| formula | symmetry | theory | energy above the convex hull [meV atom⁻¹] | atomisation energy per atom [eV/atom] | Fermi-level density of states [per eV per atom] | bare electronic specific heat coefficient γ [mJ/(mol K²)] | density ρ [g cm⁻³] |
|---|---|---|---|---|---|---|---|
| Ba13Nb14O42 | P-1 | r2SCAN | 0.0 | 6.54 | 0.24 | 38.6 | 6.53 |
| Ga$_{2}$Ag$_{3}$Sr | P6/mmm, #191 | r2SCAN | 68 | 2.91 | 0.42 | 5.88 | 7.31 |